First-principles data

crystal, space group, functional, result
ZnCa3O4, Cmmm, rigid-ion Morse (force field), volume of the conventional unit cell 201.2 Å³; number of atoms in the cell 16
Fr2GeCl4, I4/mmm, r²SCAN+SOC, volume of the conventional unit cell 495.3 Å³; number of atoms in the cell 14; volume per atom 35.38 Å³
Sn2PbTe3, Immm, PET-OMat-S (machine-learned potential), volume of the conventional unit cell 405.4 Å³; number of atoms in the cell 12
BiLi2SbSe4, P2/m, r²SCAN, volume of the conventional unit cell (8 atoms) 190.1 Å³; volume per atom 23.77 Å³
Ga2WHf6, P-62m, PBEsol, volume of the conventional unit cell 176.1 Å³; number of formula units Z 1
Zn3CdMgSe5, Imm2, MACE-MPA-0 (machine-learned potential), volume of the conventional unit cell (20 atoms) 512.4 Å³
moganite (silicon(IV) oxide), -, PBEsol, volume of the conventional unit cell 469.1 Å³; number of atoms in the cell 36
Hg2KFr3F9, P-3m1, r²SCAN, volume of the conventional unit cell 306.0 Å³; number of formula units Z 1